[r²SCAN with HSE06 band edges] Ag2InGaO4 (P-3m1), In-on-Ag antisite (In_Ag), host decomposition products as atomic reservoirs (remark: further charges may be stable): energy of defect formation with the Fermi level at the gap centre = 2.82 eV
[r²SCAN with HSE06 band edges] MgHgS2 (P3m1), Hg-on-Mg antisite (Hg_Mg), under the most favorable growth conditions for the defect: energy of defect formation with the Fermi level at the gap centre = 0.04 eV
[r²SCAN with HSE06 band edges] Ag3BiCd2O6 (C2/m), vacant O site (Vac_O), Wyckoff position 8j (0.09, 0.35, 0.33), chemical potentials set by the decomposition products (remark: further charges may be stable): energy of defect formation with the Fermi level at the gap centre = 1.04 eV
[r²SCAN+rVV10 with HSE06 band edges] PNF2 (Cmc2_1), O at the N position (O_N), under the most favorable growth conditions for the defect (remark: further charges may be stable): energy of defect formation with the Fermi level at the gap centre = 1.84 eV
[r²SCAN with HSE06 band edges] Cs5BiMo4O16 (C2/c), Pb at the Bi position (Pb_Bi), under the most favorable growth conditions for the defect (remark: further charges may be stable): energy of defect formation with the Fermi level at the gap centre = 0.05 eV
[r²SCAN+rVV10 with HSE06 band edges] GeSe2 (Fdd2), vacant Se site (Vac_Se), Wyckoff site 16b, x = 0.05, y = 0.07, z = 0.21, growth conditions minimizing the defect formation energy (remark: further charges may be stable; From another starting structure this defect rearranged the whole cell, so a lower form exists, its energies are upper limits, and its levels may be wrong): energy of defect formation with the Fermi level at the gap centre = 1.15 eV
[r²SCAN+rVV10 with HSE06 band edges] Ge2TeSe (Pm), Te-on-Se antisite (Te_Se), under the most favorable growth conditions for the defect (remark: Its formation energy is below zero at every Fermi level, so either the crystal takes up this defect in bulk, or a competing phase that would limit it isn't listed): energy of defect formation with the Fermi level at the gap centre = -0.13 eV
[r²SCAN with HSE06 band edges] YCuOSe (P4/nmm), N at the O position (N_O), under the most favorable growth conditions for the defect: energy of defect formation with the Fermi level at the gap centre = 1.64 eV